crystal; symmetry; functional; remark; net moment [μB/formula unit]
CoAuIn2; Cmmm; r2SCAN+rVV10; "doubtful; another spin order may be lower"; 1.50
monoclinic AsCoO5Sr; C2, #5; DFT (r2SCAN); another spin order may be lower; 1.34
trigonal ruthenium copper antimonide (Ru6Cu3Sb8); P-3m1, #164; DFT (r2SCAN); -; 0.49
cubic magnesium selenide (MgSe); F-43m, #216; r2SCAN+rVV10; -; 0.00
cubic cesium silver titanium sulfide (CsAg3TiS4); P-43m, #215; r2SCAN+rVV10; -; 0.00
beta-N4Si3; -; DFT (r2SCAN); -; 0.00
rhombohedral C2KS2Zr3; R-3m, #166; DFT (r2SCAN); -; 0.00
δ-Al3Pd2; -; vdW-DF-cx; -; 0.00
monoclinic calcium gallium oxide (CaGa2O4); P2_1/c, #14; DFT (r2SCAN); -; 0.00
monoclinic francium rubidium hafnium fluoride (FrRbHfF6); Cm, #8; DFT (r2SCAN); -; 0.00
tetragonal F6KNaSi; P4_2/mmc, #131; DFT-PBE; -; 0.00
orthorhombic sodium calcium aluminum silicide (NaCa2AlSi2); Ibam, #72; r2SCAN+rVV10; -; 0.00